DFT results

tetragonal Sc2 Zn3 Zr1 (No. 123) by r²SCAN → energy above hull 7 meV/atom, cohesive energy 3.40 eV/atom, states at Fermi level 0.64 per eV per atom, unenhanced Sommerfeld coefficient 9.12 mJ/(mol K²), density 5.67 g/cm³
hexagonal C1 Ni3 (No. 182) by PBEsol+DMFT → electronic heat capacity coefficient γ 7.520 mJ/(mol K²)
tetragonal Ac1 Be1 Ir1 N1 (No. 129) by r²SCAN → energy above hull 0.0 meV/atom, cohesive energy 5.82 eV/atom, states at Fermi level 0.27 per eV per atom, unenhanced Sommerfeld coefficient 2.52 mJ/(mol K²), density 11.53 g/cm³, formation energy with spin-orbit coupling -1.008 eV/atom
tetragonal In2 Pd1 Ru1 (No. 123) by r²SCAN → energy above hull 68 meV/atom, cohesive energy 4.12 eV/atom, states at Fermi level 0.24 per eV per atom, unenhanced Sommerfeld coefficient 2.32 mJ/(mol K²), density 10.76 g/cm³
hexagonal Rh (No. 194), (0001)-plane biaxial strain: -2% by PBEsol+DMFT → electronic heat capacity coefficient γ 3.621 mJ/(mol K²); vs observed: unstrained Rh (fcc, Fm-3m): Sommerfeld coefficient = 4.9 mJ/(mol K²)
Cu10Sn3 with Sb on 3 of 6 Sn sites by r²SCAN → volume change on forming from the elements -9.79 %, heat of formation 0.0619 eV/atom, energy above competing phases 0.0739 eV/atom
tetragonal Ga5 Ni1 (No. 140), element: Ga by r²SCAN, harmonic → ratio of the lowest phonon gap's upper edge to its lower (1 if there is no gap) by r2SCAN 1.06, zero-point energy by r2SCAN 25.8 meV per atom, vibrational entropy at 298 K by r2SCAN 226.2 J/(mol K), mean frequency of Ga's vibrations by r2SCAN 132 cm⁻¹, mean force constant of Ga by r2SCAN 83 N/m, root-mean-square displacement of Ga along one axis at 0 K by r2SCAN 0.0472 Å
monoclinic Co2 Ni2 Ru3 (No. 8) by PBEsol+DMFT → electronic heat capacity coefficient γ 43.694 mJ/(mol K²)
rhombohedral Ni1 Pt2 Sc4 (No. 166) by r²SCAN → energy above hull 9 meV/atom, cohesive energy 5.55 eV/atom, states at Fermi level 0.56 per eV per atom, unenhanced Sommerfeld coefficient 9.17 mJ/(mol K²), density 7.86 g/cm³, formation energy with spin-orbit coupling -0.956 eV/atom
Pr3Si2 (P4/mbm) by r²SCAN → energy above hull 0.0 meV/atom, states at Fermi level 0.70 per eV per atom, unenhanced Sommerfeld coefficient 8.20 mJ/(mol K²), density 5.84 g/cm³, net moment without 4f moments 0.75 μB per formula unit; vs observed: density = 6.044 g/cm³ (X-ray)
trigonal C3 Cr6 Ga1 Li1 Mg1 (No. 149), double counting: fixed, bands: pbesol, kelvin: 600 by PBEsol+DMFT at 600 K with a fixed double counting → magnetic ions' share of the states at the poorer edge of the gap by DMFT, taken as 0 if there is no gap or a wide band sets it 0.00 %, electronic heat capacity coefficient by DMFT 110 mJ/(mol K²)
monoclinic Au1 I6 Np1 (No. 12) by r²SCAN+rVV10 → cohesive energy 2.85 eV/atom, states at Fermi level 0.24 per eV per atom, unenhanced Sommerfeld coefficient 4.56 mJ/(mol K²), density 6.24 g/cm³, formation energy with spin-orbit coupling -0.650 eV/atom
monoclinic Cu1 In1 S1 Te1 (No. 9) by PBEsol → mean linear thermal expansion coefficient at 300 K 6.899 10⁻⁶/K, mean Grüneisen parameter at 300 K 0.807, heat capacity at constant pressure at 300 K 94.72 J/(mol K), entropy at 298.15 K 154.04 J/(mol K)
Ba2RhPdIn4 (Amm2) by r²SCAN → energy above hull 0.0 meV/atom, cohesive energy 3.54 eV/atom, states at Fermi level 0.45 per eV per atom, unenhanced Sommerfeld coefficient 8.48 mJ/(mol K²), density 7.34 g/cm³
orthorhombic Ag2 V3 (No. 69) by PBEsol+DMFT → electronic heat capacity coefficient γ 13.710 mJ/(mol K²)
monoclinic Cu1 Se6 Te2 Tl3 (No. 12) by r²SCAN+rVV10 → cohesive energy 2.88 eV/atom, states at Fermi level 0.06 per eV per atom, unenhanced Sommerfeld coefficient 1.6 mJ/(mol K²), density 7.44 g/cm³, formation energy with spin-orbit coupling -0.152 eV/atom
monoclinic Ca1 Ge1 Te2 (No. 6) by r²SCAN+rVV10, harmonic, at constant volume → harmonic heat capacity at 298 K by r2SCAN 96.8 J/(mol K)
TiTaCd2 (P4/mmm) by PBEsol+DMFT → electronic heat capacity coefficient γ 14.108 mJ/(mol K²)
orthorhombic Bi2SiO5 (No. 36) by r²SCAN+rVV10, harmonic → ratio of the lowest phonon gap's upper edge to its lower (1 if there is no gap) by r2SCAN 1.28, zero-point energy by r2SCAN 68.7 meV per atom, vibrational entropy at 298 K by r2SCAN 181.6 J/(mol K)
tetragonal C1 La1 Si2 W2 (No. 123) by r²SCAN → energy above hull 0.0 meV/atom, cohesive energy 6.56 eV/atom, states at Fermi level 0.38 per eV per atom, unenhanced Sommerfeld coefficient 5.34 mJ/(mol K²), density 9.72 g/cm³, formation energy with spin-orbit coupling -0.412 eV/atom
monoclinic Fe2 Sb1 Se3 (No. 6) by r²SCAN → energy above hull 157 meV/atom, cohesive energy 3.45 eV/atom, states at Fermi level 0.56 per eV per atom, unenhanced Sommerfeld coefficient 7.86 mJ/(mol K²), density 6.42 g/cm³, formation energy with spin-orbit coupling -0.204 eV/atom
Cu2Al3:Fe (4 Fe_Cu per 8 Cu sites) by r²SCAN → volume change on forming from the elements 1.10 %, heat of formation -0.2081 eV/atom, energy above competing phases -0.0037 eV/atom
tetragonal Fe3 Ga4 Ru1 (No. 123) by PBEsol+DMFT → electronic heat capacity coefficient γ 50.800 mJ/(mol K²)
Si0.5N0.5:H glass (8 at.% H, ρ = 2.984 g/cm³) by r²SCAN+rVV10 (remark: a learned potential made the glass) → vibrational entropy at 300 K 1.24 k_B per atom, zero-point energy 116 meV/atom